First-principles data

| compound | space group | theory | result |
|---|---|---|---|
| LaTh2Mn3C6 | Amm2 | GGA-PBEsol | volume of the unit cell (Z = 2) 321.6 Å³ |
| ZrSiO4 | Pmmm | r²SCAN | volume of the unit cell 126.7 Å³; number of atoms in the cell 12 |